DFT results

formula; symmetry; system; functional; result
matlockite-type NdOCl; -; Nd-site vacancy (V(Nd)); r2SCAN with HSE06 band edges; "ZPL of the conduction-band-to-defect transition (initial charge state -2) 3.90 eV; relaxation energy E_rel (electron capture, initial charge -2) 1.13 eV; average phonon energy ⟨ħω⟩ for electron trapping at a defect of charge -2 35 meV; lower-bound Huang-Rhys factor for capture of an electron by the defect with charge -2 32.5; classical NMP barrier (e⁻ capture, initial charge state -2) 1.70 eV; luminescence band maximum for radiative capture of an electron by the defect with charge -2 2.77 eV"
Mg₂ScCr₃S₈; R-3m; (0001) surface, outermost layer half a plane of Sc, subsurface Mg, from the bulk band edges; r2SCAN; conduction band minimum below the vacuum level 3.61 eV
HfCrGe; Pnma; -; r2SCAN; "size of the Cr NMR quadrupolar coupling C_Q 2.44 MHz; highest zero-field quadrupole resonance frequency of the Cr nuclei 1.23 MHz; V_zz at the Ge nucleus -1.72 ×10²¹ V/m²; EFG asymmetry parameter η at the Ge site 0.89; size of the Ge NMR quadrupolar coupling C_Q 8.15 MHz; highest zero-field quadrupole resonance frequency of the Ge nuclei 1.27 MHz"
ordered Co₂AsPSe₀.₅S₁.₅; P1; -; PBEsol; "shear modulus (VRH average) 124.1 GPa; VRH Young's modulus 297.2 GPa; frequency of the highest optical mode at Γ in the computed cell 423.8 cm-1; mixing enthalpy with respect to R3 Co₄P₄SeS₃ and R3 Co₄As₄SeS₃ 2.993 meV per atom; Hill-averaged Poisson ratio 0.197; v_L (polycrystal) 7.212 km s⁻¹"
CsRbCa2As2; P4mm; -; PBE0; calculated band-gap energy 2.60 eV
ordered MoSe₀.₅S₁.₅; P-6m2; -; r2SCAN+rVV10; "F_vib including zero-point energy at 50 K 50 meV per atom; F_vib including zero-point energy at 100 K 49 meV per atom; F_vib including zero-point energy at 200 K 38 meV per atom; F_vib including zero-point energy at 298 K 19 meV per atom; F_vib including zero-point energy at 600 K -79 meV per atom; F_vib including zero-point energy at 1000 K -268 meV per atom"
Sc4PdGe3; Pmm2; -; r2SCAN; "Sc 3d contribution to N(E_F) in states per eV per Sc atom 0.77; Pd 4d contribution to N(E_F) in states per eV per Pd atom 0.15; Ge 4s contribution to N(E_F) in states per eV per Ge atom 0.008; Ge 4p contribution to N(E_F) in states per eV per Ge atom 0.34"
In₂AlN₃; Cmc2₁; -; G₀W₀@HSE06; "smallest direct quasiparticle gap from G0W0 on top of HSE06 2.52 eV; smallest vertical gap relative to the band gap E_g, both from HSE06-based G₀W₀ 0.00 eV"